Calculated properties

Crystal & Space group & System & Functional & ΔE$_c$ relative to CdTe (HSE06) [eV] & HSE06 valence band offset (hole barrier) from CdTe [eV] & Lowest carrier injection barrier from CdTe calculated with the HSE06 hybrid functional [eV] \\
\hline
IF5 & I4 & (100) surface, against: CdTe & band alignment (HSE06, as a correction to r²SCAN+rVV10) & -0.31 & 5.25 & -0.31 \\